Computed values

- Rb$_{2}$LiNp$_{3}$S$_{8}$ (rubidium lithium neptunium sulfide) [P1, triclinic]: r2SCAN+rVV10 hole mass (at 17° from the normal to the bc plane) 2.9 m_e, hole mass (at 5° from b) 3.8 m_e
- RbGa3 [I-4m2], at 600 K: r2SCAN lattice thermal conductivity within one 100 nm grain (a) 0.69 W/(m K), lattice thermal conductivity within one 100 nm grain (b) 0.69 W/(m K), lattice thermal conductivity within one 100 nm grain (c) 0.74 W/(m K)